Compound	Space group	Case	Functional	Remark	Result
Hf2Ni4ZnGa	P-3m1	+1.6% uniaxial strain along [1-100]	DFT-LDA	-	density of states within about 0.2 eV of the Fermi level 0.641 states/eV per atom
Hf3ZrO8	I-42m	(114) surface, ending in half a plane of O over half a plane of O and 2 Hf, from the bulk band edges	r2SCAN meta-GGA	-	surface ionization energy 8.32 eV
1T-tin(IV) selenide	P$\bar{3}$m1	-	r2SCAN+rVV10	-	mean phonon frequency (Sn) 129 cm-1; mean phonon frequency (Se) 143 cm-1
ScMgNiGa	F$\bar{4}$3m	-	r2SCAN meta-GGA	-	reflectance (450 nm) 36 %; reflectance (550 nm) 38 %; reflectance (633 nm) 43 %; reflectance (650 nm) 46 %
C$_{11}$H$_8$Cl$_2$CuN$_2$O	P$\bar{1}$	-	r2SCAN+rVV10 shifted to the HSE06 gap	-	onset of direct absorption at 1 per μm 2.95 eV; calculated onset above band gap 0.06 eV; onset of direct absorption at 10 per μm 4.24 eV; direct absorption at 589 nm 0.00 per μm; efficiency of an ideal solar cell 0.5 μm thick by direct absorption 4.2 %
ordered Cs$_{1.5}$Rb$_{0.5}$LiP	Pm	+3% axial strain in the [100] direction	PET-OMAD-S (machine-learned potential)	-	volume 33.2 Å³ per atom
GaAl$_2$P$_3$	P31m	-	PET-MAD-S 1.6 (machine-learned potential)	-	formation energy -0.66 eV per atom
wurtzstannite Cu$_2$HgGeS$_4$	-	germanium vacancy defect (VGe)	r2SCAN with HSE06 band edges	further charges may be stable	unpaired electrons (charge +2) 0.00; unpaired electrons (charge 0) 0.00; unpaired electrons (charge -3) 1